First-principles data

When the (001) surface of ZrNbSn (I4/mmm) is calculated with r2SCAN, the E_surf is 1.26 J/m^2.